Calculated properties

| formula | symmetry | method | DOS at the Fermi level [per eV per atom] |
|---|---|---|---|
| AgCa2Rh4Sb3 | P-4m2, #115 | DFT (r2SCAN) | 0.56 |
| BCaPdPt2 | P4/mmm, #123 | DFT (r2SCAN) | 0.45 |